Calculated properties

1. H-type La2Si2O7 [P-1]: r²SCAN + spin-orbit coupling r2SCAN Eg w/ SOC 5.20 eV
2. HfTa4Fe5 [P4/mmm, no. 123]: r²SCAN bare Drude plasma energy 4.56 eV, minimum unscreened plasma energy over polarizations 4.30 eV, lowest volume plasmon energy Ep 20.67 eV, fraction of incident sunlight absorbed by an opaque specimen 44 %, luminous transmittance of a 10 nm thick film 18 %, spectral width of the indefinite-permittivity range 0.00 eV
3. orthorhombic AgInSe2: HSE06 + spin-orbit coupling undoped Seebeck coefficient at 600 K -663 μV/K, undoped Seebeck coefficient at 900 K -453 μV/K
4. K5AuP2 [P63/mmc, no. 194], P-site S, at the chemical potential limit most favorable to the defect: r²SCAN+rVV10 with HSE06 band edges formation energy with the Fermi level at midgap 0.89 eV